Calculations on CaGa2O4 (Fd-3m) with PET-OMAD-S (machine-learned potential) yield a lowest optical phonon frequency at Γ (imaginary shown as negative) of 138.8 1/cm, an isotropic average of the lattice thermal conductivity tensor at 300 K of 7.154 W m-1 K-1 and a direction-averaged lattice contribution to the thermal conductivity at 300 K with every element isotopically pure of 7.185 W m-1 K-1. Calculations on RbClF (I4/mmm, #139) (in the unit cell of CsClF) with PBEsol yield a lowest optical phonon frequency at Γ (imaginary shown as negative) of 42.28 1/cm, an average ε∞ of 2.494, a long-wavelength refractive index n∞ averaged over polarisation directions of 1.579 and a Δn (ne − no) of 0.438. Calculations on RhKSe2 (R3m, #160) (biaxially strained by +3% in the (0001) plane, cell otherwise fixed) with HSE06 yield a lowest optical phonon frequency at Γ (imaginary shown as negative) of 86.42 1/cm. Calculations on In2Pt3Sr (P6/mmm, #191) (in the unit cell of SrPt3Al2) with HSE06 yield a lowest optical phonon frequency at Γ (imaginary shown as negative) of 15.38 1/cm. Calculations on KCl2F (P4/mmm, #123) with r²SCAN yield a lowest optical phonon frequency at Γ (imaginary shown as negative) of 69.76 1/cm, an average ε∞ of 2.885, a long-wavelength refractive index n∞ averaged over polarisation directions of 1.698 and a Δn (ne − no) of 0.718. With PBEsol, we obtain for MgCu2SiSe4 (Pmn21) (+2.4% uniaxial strain along [010]) a lowest optical phonon frequency at Γ (imaginary shown as negative) of 40.91 1/cm. Calculations on Ga4InSb5 (R3m, #160) (under an applied pressure of 4.5 GPa) with r²SCAN yield a lowest optical phonon frequency at Γ (imaginary shown as negative) of 26.95 1/cm. With r²SCAN, we obtain for Mg3CdS3Se (Pmm2, #25) a lowest optical phonon frequency at Γ (imaginary shown as negative) of 57.86 1/cm, an average ε∞ of 4.256 and a long-wavelength refractive index n∞ averaged over polarisation directions of 2.063. Calculations on GaCaSr2N3 (P4/mmm, #123) ([110]–[001] shear strain: +3.6%) with SOGGA yield a lowest optical phonon frequency at Γ (imaginary shown as negative) of 72.82 1/cm. With r²SCAN, we obtain for C54 TiGe2 (Fddd) (-2% biaxial strain in the (100) plane) a lowest optical phonon frequency at Γ (imaginary shown as negative) of 95.10 1/cm. With SevenNet-l3i5 (machine-learned potential), we obtain for ZnInZr6 (Pm-3, #200) a lowest optical phonon frequency at Γ (imaginary shown as negative) of 66.75 1/cm. With r²SCAN, we obtain for Pb2HgMgP4 (I-4, #82) a lowest optical phonon frequency at Γ (imaginary shown as negative) of 43.69 1/cm and a κL,c(300 K) of 3.762 W m-1 K-1. Calculations on half-Heusler PtHfGe (+3.6% uniaxial deformation along [001]) with LDA yield a lowest optical phonon frequency at Γ (imaginary shown as negative) of 162.1 1/cm. With PBEsol, we obtain for In4YLa3S12 (Pm, #6) a lowest optical phonon frequency at Γ (imaginary shown as negative) of 33.36 1/cm, an average ε∞ of 8.694 and a long-wavelength refractive index n∞ averaged over polarisation directions of 2.949. With PET-OMat-S (machine-learned potential), we obtain for PdCu2 (C2/m) (at 2 GPa) a lowest optical phonon frequency at Γ (imaginary shown as negative) of 108.0 1/cm. Calculations on SiGe9 (I-4m2, #119) (under uniaxial strain of +1.6% in the [110] direction, other dimensions fixed) with GFN1-xTB (tight binding) yield a lowest optical phonon frequency at Γ (imaginary shown as negative) of 50.30 1/cm. With PBEsol, we obtain for zinc sulphide (ZnS) (P63mc, #186) (-0.5% uniaxial deformation along [1-100]) a lowest optical phonon frequency at Γ (imaginary shown as negative) of 17.51 1/cm. With rVV10, we obtain for ScI3 (R-3) (-3% biaxial strain in the (0001) plane) a lowest optical phonon frequency at Γ (imaginary shown as negative) of 46.39 1/cm. With r²SCAN, we obtain for infinite-layer CuSrO2 (P4/mmm, #123) (+2.25% uniaxial deformation along [100]) a lowest optical phonon frequency at Γ (imaginary shown as negative) of 150.9 1/cm. With PET-MAD-S 1.6 (machine-learned potential), we obtain for Au2RhSc (P4/mmm, #123) (+3% uniaxial deformation along [110]) a lowest optical phonon frequency at Γ (imaginary shown as negative) of 88.96 1/cm. Calculations on ZnMg4S2Se3 (Imm2, #44) (biaxial ε∥ = +1.5%, (001) plane) with PBEsol yield a lowest optical phonon frequency at Γ (imaginary shown as negative) of 52.26 1/cm, an average ε∞ of 4.927 and a long-wavelength refractive index n∞ averaged over polarisation directions of 2.220. With rVV10, we obtain for MoTiS2Te2 (P3m1, #156) ([11-20]–[0001] shear strain: +3%) a lowest optical phonon frequency at Γ (imaginary shown as negative) of 19.95 1/cm. With r²SCAN, we obtain for Al3GaInP5 (R3m, #160) a lowest optical phonon frequency at Γ (imaginary shown as negative) of 53.54 1/cm, an average ε∞ of 8.113 and a long-wavelength refractive index n∞ averaged over polarisation directions of 2.848. Calculations on SnNa2TeO6 (R-3, #148) with HSE06 yield a lowest optical phonon frequency at Γ (imaginary shown as negative) of 78.86 1/cm.